Simulation summary

compound; space group; method; polycrystalline longitudinal sound velocity [km s⁻¹]; vt (polycrystal) [km s⁻¹]; Debye temperature from elastic constants [K]
Au₃La₂Si; Pmm2, no. 25; GGA-PBEsol; 3.410; 1.623; 191.5
FeCr₃W₂; Amm2, no. 38; GGA-PBEsol; 5.713; 2.846; 407.6